Computed values

When Ag3RuCl6 in P21/c is calculated with r2SCAN+rVV10, the conventional cell volume (20 atoms) is 415.6 Å³.
We ran rev-vdW-DF2 on InPbSe in R-3m and found that its conventional cell volume (hexagonal axes) is 601.8 Å³ and its number of atoms in the cell is 18.
We ran vdW-DF2 on perovskite calcium stannate and found that its conventional cell volume is 267.2 Å³ and its number of atoms in the cell is 20.
We ran AM05 on InGaAlAs3 in P3m1 and found that its conventional cell volume is 149.6 Å³ and its number of atoms in the cell is 6.
We ran DFT (r2SCAN) on Ti$_2$Mo in I4/mmm, tetragonal and found that its conventional cell volume (Z = 2) is 99.12 Å³.
We ran HSE12s on Hg4S3Te in Amm2 and found that its conventional cell volume is 450.1 Å³ and its number of formula units Z is 2.
When La$_8$Sc$_8$SbAsSe$_{20}$Br$_2$ in P1, triclinic is calculated with DFT (r2SCAN), the conventional cell volume (Z = 1) is 1056 Å³.
We ran DFT (r2SCAN) on TaNbSb$_2$O$_{10}$ in Pm, monoclinic and found that its conventional cell volume is 191.4 Å³, its number of formula units Z is 1 and its volume per atom is 13.67 Å³.
When hexagonal GST124 is calculated with optB88-vdW, the conventional cell volume (hexagonal axes, 21 atoms) is 671.3 Å³.
When sodium perrhenate in I4$_1$/amd, tetragonal is calculated with DFT (PBEsol), the conventional cell volume (24 atoms) is 399.9 Å³.
When W$_2$CoPt$_9$ in P4/mmm, tetragonal is calculated with DFT (PBEsol), the conventional cell volume (12 atoms) is 177.2 Å³.
When LiPaO$_3$ in Immm, orthorhombic is calculated with r2SCAN+rVV10, the conventional cell volume is 237.0 Å³ and the number of formula units Z is 4.
We ran r2SCAN+rVV10 on silver tetrachloroaluminate in I-42m, tetragonal and found that its conventional cell volume is 303.7 Å³, its number of formula units Z is 2 and its volume per atom is 25.31 Å³.
When Sc3ZrGa12 in P4/mmm is calculated with DFT (r2SCAN), the conventional cell volume (16 atoms) is 271.0 Å³.
When Cs4SSe in R-3m is calculated with DFT (r2SCAN), the conventional cell volume (hexagonal axes) is 858.4 Å³ and the number of formula units Z is 3.
We ran DFT (PBEsol) on RuNbO$_4$ in Cmmm, orthorhombic and found that its conventional cell volume is 131.8 Å³, its number of formula units Z is 2 and its volume per atom is 10.98 Å³.